DFT results

With optB88-vdW, we obtain for monoclinic W3MoSe2Te6 (space group Pm) a volume of the unit cell of 317.5 Å³, a number of formula units Z of 1 and a volume per atom of 26.46 Å³.